Calculated properties

Ge3O4 (P42/mbc), O vacancy, site 8g at 0.33 0.83 0.25 by r2SCAN with HSE06 band edges (remark: further charges may be stable) -> emission width at 300 K (electron capture at charge +1) 0.58 eV
ZnAl2GeN4 (I-42m), Ni on Zn's site by r2SCAN with HSE06 band edges (remark: further charges may be stable) -> emission width at 300 K (electron capture at charge +1) 0.46 eV
triclinic La4Bi2O9 (lanthanum bismuth oxide) (P1), oxygen vacancy (V_O), site 1a at 0.17 0.6 0.58 by r2SCAN with HSE06 band edges -> emission width at 300 K (hole capture at charge +1) 0.51 eV
orthorhombic Ag2SnTeS2 (Imm2), antimony substituting for tin (Sb_Sn) by r2SCAN+rVV10 with HSE06 band edges -> emission width at 300 K (electron capture at charge +1) 0.27 eV
monoclinic Na2Ga2GeO6 (C2/m), aluminum substituting for germanium (Al_Ge) by r2SCAN with HSE06 band edges (remark: further charges may be stable) -> emission width at 300 K (electron capture at charge 0) 0.75 eV
cubic ZnBe3Se4 (zinc beryllium selenide) (P-43m), lithium substituting for zinc (Li_Zn) by r2SCAN with HSE06 band edges (remark: further charges may be stable) -> emission width at 300 K (electron capture at charge 0) 0.40 eV
Li4Ta3NbO12 (R3), interstitial H by r2SCAN with HSE06 band edges -> emission width at 300 K (hole capture at charge 0) 0.68 eV
triclinic Li2W2O7 (lithium ditungstate) (P-1), chlorine substituting for oxygen (Cl_O), site 2i at 0.08 0.71 0.87 by r2SCAN with HSE06 band edges (remark: further charges may be stable) -> emission width at 300 K (hole capture at charge 0) 0.64 eV
rhombohedral ScIn(BO3)2 (R-3), boron vacancy (V_B) by r2SCAN with HSE06 band edges -> emission width at 300 K (hole capture at charge -3) 0.59 eV
tetragonal Ba3SiO5 (tribarium silicate) (I4/mcm), aluminum substituting for silicon (Al_Si) by r2SCAN with HSE06 band edges (remark: further charges may be stable) -> emission width at 300 K (electron capture at charge 0) 0.48 eV
monoclinic YSnF7 (yttrium tin fluoride) (P2_1/c), tin self-interstitial (Sn_i) by r2SCAN with HSE06 band edges (remark: further charges may be stable) -> emission width at 300 K (hole capture at charge 0) 0.77 eV
rhombohedral KPt2S3 (potassium platinum sulfide) (R-3m), bromine substituting for sulfur (Br_S) by r2SCAN with HSE06 band edges -> emission width at 300 K (hole capture at charge 0) 0.39 eV
trigonal CaMg2N2 (calcium magnesium nitride) (P-3m1), nitrogen self-interstitial (N_i) by r2SCAN with HSE06 band edges -> emission width at 300 K (electron capture at charge +1) 0.76 eV
tetragonal Sr2ZnN2 (strontium zinc nitride) (I4/mmm), carbon substituting for nitrogen (C_N) by r2SCAN with HSE06 band edges (remark: further charges may be stable) -> emission width at 300 K (hole capture at charge -1) 0.37 eV
CdI2-type hafnium diselenide, niobium substituting for hafnium (Nb_Hf) by r2SCAN+rVV10 with HSE06 band edges -> emission width at 300 K (electron capture at charge +1) 0.27 eV
monoclinic gallium oxide, platinum substituting for gallium (Pt_Ga), site 4i at 0.34 0 0.19 by hybrid DFT (HSE06) (remark: further charges may be stable) -> emission width at 300 K (hole capture at charge 0) 0.78 eV